Computed values

## monoclinic HfZrSe3Te (C2/m)
r²SCAN+D3(BJ) results
conventional cell volume: 652.3 Å³
number of formula units Z: 4
volume per atom: 27.18 Å³

## Hg5Se4Te (Imm2)
PET-OMAD-S (machine-learned potential) results
conventional cell volume: 598.3 Å³
number of formula units Z: 2